## YSc0.5Al0.5O3/KTaO3 interface (substrate: SrTiO3(001))
a dielectric-dependent hybrid + SOC results
hole barrier from the first layer into the second layer: 0.059 eV
computed energy gap of the first layer: 6.756 eV
computed energy gap of the second layer: 3.854 eV

## BaTiO3/BaTi0.5Hf0.5O3 interface (substrate: BaTiO3(001))
a dielectric-dependent hybrid + SOC results
hole barrier from the first layer into the second layer: 0.433 eV
computed energy gap of the first layer: 3.187 eV
computed energy gap of the second layer: 4.251 eV

## In0.375Al0.25Ga0.375P/In0.25Al0.75As0.9375P0.0625 interface (substrate: GaAs(001))
HSE06 + SOC results
hole barrier from the first layer into the second layer: -0.256 eV
computed energy gap of the first layer: 2.119 eV
computed energy gap of the second layer: 1.807 eV

## KTaO3/PbHf0.5Zr0.5O3 interface (substrate: SrHfO3(001))
a dielectric-dependent hybrid + SOC results
hole barrier from the first layer into the second layer: -0.705 eV
computed energy gap of the first layer: 3.568 eV
computed energy gap of the second layer: 3.555 eV

## AgNbO3/KNbO3 on AgNbO3(001)
a dielectric-dependent hybrid + SOC results
hole barrier from the first layer into the second layer: 0.763 eV
computed energy gap of the first layer: 2.263 eV
computed energy gap of the second layer: 2.962 eV

## SrZr0.25Ti0.75O3/KNbO3 on SrTiO3(001)
a dielectric-dependent hybrid + SOC results
hole barrier from the first layer into the second layer: -0.0925 eV
computed energy gap of the first layer: 3.74 eV
computed energy gap of the second layer: 2.98 eV

## LaGa0.75Al0.25O3/SrTi0.25Sn0.75O3 interface (substrate: SrTiO3(001))
a dielectric-dependent hybrid + SOC results
hole barrier from the first layer into the second layer: 0.575 eV
computed energy gap of the first layer: 5.949 eV
computed energy gap of the second layer: 5.517 eV

## Sr0.5Ba0.5HfO3/PbHfO3 interface (substrate: PbHfO3(001))
a dielectric-dependent hybrid + SOC results
hole barrier from the first layer into the second layer: -1.127 eV
computed energy gap of the first layer: 5.985 eV
computed energy gap of the second layer: 3.484 eV